DFT results

With r²SCAN+rVV10, we obtain for AlAgMo2O8 (P-3m1) an electron effective mass m* of 1.97 m_0.
Calculations on Li$_4$MnSnW$_2$O$_{12}$ (P1) with r²SCAN+U yield an electron effective mass m* of 0.93 m_0.
With r²SCAN+rVV10, we obtain for KTl$_2$VSe$_4$ (I-42m) an electron effective mass m* of 2.10 m_0.
Calculations on NaLi$_2$P (R3m) with PBEsol yield an electron effective mass m* of 0.17 m_0.
With r²SCAN+rVV10, we obtain for K$_2$ErBiSe$_4$ (P2/m) an electron effective mass m* of 0.38 m_0.
Calculations on C$_{18}$H$_{24}$N$_6$NiS$_4$ (C2) with r²SCAN+rVV10 yield an electron effective mass m* of 12.00 m_0.
Calculations on KLa$_2$NbO$_6$ (C2/m) with r2SCAN yield an electron effective mass m* of 2.80 m_0.
Calculations on α-cristobalite SiO$_2$ with PBEsol yield an electron effective mass m* of 0.54 m_0. Measurements on SiO2 (amorphous) find an electron mass of 0.5 m_e (film, tunnelling effective mass, thermally grown thin oxide, Fowler-Nordheim tunnelling).
With r²SCAN+rVV10, we obtain for Cs$_2$Li$_3$GaSe$_4$ (Ibam) an electron effective mass m* of 0.48 m_0.
With r²SCAN+rVV10, we obtain for RbTl$_2$VSe$_4$ (I-42m) an electron effective mass m* of 2.30 m_0.
With r2SCAN, we obtain for Pb3CdTe4 (C2/m) an electron effective mass m* of 0.17 m_0.
With r2SCAN, we obtain for GaAl3N4 (P-43m) an electron effective mass m* of 0.45 m_0.
Calculations on SnF$_2$ (P4$_1$2$_1$2) with HSE06 with spin-orbit coupling where it matters, over all directions yield an electron effective mass m* of 0.85 m_0.
Calculations on Ge$_3$Si$_{11}$ (R3m) with PBEsol yield an electron effective mass m* of 0.26 m_0.
Calculations on C7H8ClNO3S (Cc) with r²SCAN+rVV10 yield an electron effective mass m* of 4.10 m_0.
With PBEsol, we obtain for Mg$_3$Cd$_2$Zn$_3$S$_8$ (Cm) (at 12 GPa) an electron effective mass m* of 0.22 m_0.
With r²SCAN+rVV10, we obtain for TlHgBr$_2$F (P2$_1$/m) an electron effective mass m* of 0.86 m_0.
Calculations on BrF (P212121) with r²SCAN+rVV10 yield an electron effective mass m* of 3.60 m_0.
With r²SCAN+rVV10, we obtain for C$_6$H$_{14}$N$_4$O$_6$ (P2$_1$/c) an electron effective mass m* of 19.00 m_0.
Calculations on Mg2CrTaO6 (P21/m) with r²SCAN+U yield an electron effective mass m* of 1.20 m_0.
Calculations on KZrSe2F (P21/m) with r²SCAN+rVV10 yield an electron effective mass m* of 0.83 m_0.
With r²SCAN+rVV10, we obtain for La3AgGeSe7 (P63) an electron effective mass m* of 0.73 m_0.
With PBEsol, we obtain for AgAlSO$_5$ (C2/c) an electron effective mass m* of 0.45 m_0.
Calculations on Cs3RbCa4As2Sb2 (I4mm) with r2SCAN yield an electron effective mass m* of 0.26 m_0.